Task: estimate the hybrid DFT (HSE06) result for CuCaP2O7 (P2_1/c, no. 14).
Answer: theoretical E_gap 4.30 eV

Q: What does r²SCAN+rVV10 give for CuRhZr4 (Cmmm, no. 65)?
A: The ΔEf is -0.37 eV per atom.

Task: estimate the DFT-PBEsol result for ordered Sc0.5Ga0.5N (R3m, no. 160) (remark: without LO-TO splitting).
Answer: highest optical phonon frequency at Γ 688 cm^-1

Task: estimate the r²SCAN+rVV10 with HSE06 band edges result for an O vacancy defect in NaBr·2H2O (P2_1/c, no. 14) (lattice site 4e (0.21, 0.69, 0.83), growth environment where the defect forms most readily) (remark: further charges may be stable).
Answer: formation energy with the Fermi level at midgap 1.70 eV